crystal & space group & system & method & remark & result \\
\hline
InBSb2 & P-4m2, No. 115 & uniaxially strained by -1.6% along [001] & GGA-PBEsol & - & lattice constant a 4.076 angstrom; c 6.073 angstrom; mass density 6.074 g/cm3; mean distance to the closest neighbouring atom 2.460 angstrom; shortest bond length from In to its first coordination sphere 2.743 angstrom; maximum first-shell In–neighbour separation r_max 2.743 angstrom \\
CsRb2MnO4 & I-42m & - & LAK & - & net spin moment 0.2 μ_B/atom \\
intermetallic AgGa4Sn & C2/m, No. 12 & - & r²SCAN & - & average Bader volume of Ag 21.0 Å^3; average Bader volume of Ga 19.5 Å^3; average Bader volume of Sn 25.6 Å^3 \\
Cmc21 Rb2S3(110) on R-3c Al6Ge5(11-20) & - & - & r²SCAN+rVV10 with HSE06 band edges & - & VBO (Rb2S3 − Al6Ge5) -0.565 eV; CBO (Rb2S3 − Al6Ge5) 1.02 eV \\
intermetallic Ca3Pt2Cu & Pnma, No. 62 & (001)-oriented surface & r²SCAN & - & work function φ 3.1 eV \\
cesium lithium chloride Cs3Li2Cl5 & Imm2, No. 44 & with the lattice vectors of Cs3Li2Br5 & GGA-PBEsol & without LO-TO splitting & ω_max(Γ) 365 cm^-1 \\
Fm-3m MgSe(100) on P4/nmm BiOI(001) & - & - & r²SCAN+rVV10 & - & work of separation 0.37 J/m²; minimum distance across the interface d_min 3.17 angstrom \\
ZnSnSbAs & Cc, No. 9 & C at the As position, under the most favorable growth conditions for the defect & r²SCAN+rVV10 with HSE06 band edges & - & defect formation energy ΔHD,q (q = 0, EF = EV) 2.52 eV; defect formation energy ΔHD,q (q = -1, EF = EV) 2.53 eV \\
CdClI & P2_1/m, No. 11 & atomically thin sheet, thickness of 3 layers & PBEsol+D3 & - & surface ionization potential (IP) 6.4 eV \\
Ni2Te3O8 & C2/c, No. 15 & - & r²SCAN+U & - & V/N 14 A^3/atom \\
RbCdRuCl6 & C2 & - & HSE06 & - & calculated minimum direct band gap 2.08 eV \\
SrCa2PdPt8 & R-3m & - & r²SCAN & - & Ca quadrupolar coupling magnitude 0.284 MHz; highest nuclear quadrupole resonance frequency of calcium 0.061 MHz; Vzz at the Pd nucleus -8.75 ×10²¹ V/m²; η of the EFG at Pd 0.00; Pd quadrupolar coupling magnitude 140 MHz; highest nuclear quadrupole resonance frequency of palladium 41.9 MHz \\
RbCuHgSe2 & P2/c & - & r²SCAN+rVV10 & - & V/N 27 A^3/atom \\
nickel iron selenide NiFeSe4 & P2_1/c, No. 14 & evaluated at temperature T = 600 K & r²SCAN & - & κ_lat (a axis) 5.1 W/(m K); κ_lat (b axis) 5.4 W/(m K); κ_lat (c axis) 5.5 W/(m K) \\
Cd3Zn8SnTe12 & P1 & - & r²SCAN & - & hole effective mass in the heaviest direction 28.99 m₀; splitting between the top two valence bands at the VBM 1.24 eV; smallest separation ΔE_min to the next band for near-edge hole states 0.79 eV; splitting between the spin-up and spin-down valence band maxima 0.00 eV \\
Ag2HgSnTeS3 & P1, No. 1 & - & HSEsol & - & calculated minimum direct band gap 0.90 eV; mass density 6.09 g/cm3; energy above the convex hull of competing phases 27 meV/atom \\